First-principles data

SevenNet-0 (machine-learned potential) gives KAuF4 (P4/mmm) a volume of the conventional unit cell (Z = 1) of 123.2 Å³.
DFT-HSE06 gives P2-sodium cobalt oxide (No. 194) a volume of the conventional unit cell of 74.41 Å³ and a number of atoms in the cell of 8.
DFT-r2SCAN gives Sc2Zr3N4 (No. 166) a volume of the conventional unit cell (hexagonal axes) of 360.7 Å³ and a number of formula units Z of 3.
rVV10 gives ReMo3S7Se (P3m1) a volume of the conventional unit cell (Z = 1) of 226.4 Å³.
SevenNet-0 (machine-learned potential) gives ScInGa2O6 (P-3m1) a volume of the conventional unit cell (10 atoms) of 116.6 Å³ and a volume per atom of 11.66 Å³.
DFT-r2SCAN predicts that Ti2Ta3P3 (No. 193) has a volume of the conventional unit cell (Z = 2) of 232.8 Å³ and a volume per atom of 14.55 Å³.
Stillinger-Weber (force field) predicts that mercuric sulfide (No. 160) has a volume of the conventional unit cell (hexagonal axes, 30 atoms) of 753.8 Å³.
DFT-PBEsol predicts that CuInSnTe3Se (No. 1) has a volume of the conventional unit cell of 211.3 Å³ and a number of formula units Z of 1.
r2SCAN+U predicts that BiWO4 (P21/c) has a volume of the conventional unit cell (Z = 4) of 328.6 Å³.
DFT-r2SCAN gives hexagonal magnesium boron nitride a volume of the conventional unit cell (Z = 2) of 173.2 Å³.
r2SCAN+U predicts that manganese bromide (No. 58) has a volume of the conventional unit cell (Z = 2) of 162.8 Å³.
DFT-PBE gives EuAgAs (P63/mmc) a volume of the conventional unit cell (6 atoms) of 143.5 Å³ and a volume per atom of 23.91 Å³.
r2SCAN+rVV10 predicts that B4As3S4 (No. 149) has a volume of the conventional unit cell (Z = 2) of 394.0 Å³ and a volume per atom of 17.91 Å³.
PET-MAD-S 1.6 (machine-learned potential) predicts that Ca3V2O7 (No. 139) has a volume of the conventional unit cell (24 atoms) of 272.1 Å³.
DFT (LDA) gives IrFe (No. 166) a volume of the conventional unit cell (hexagonal axes) of 74.26 Å³, a number of formula units Z of 3 and a volume per atom of 12.38 Å³.
DFT-r2SCAN gives FeSi3 (P21/m) a volume of the conventional unit cell of 109.0 Å³ and a number of atoms in the cell of 8.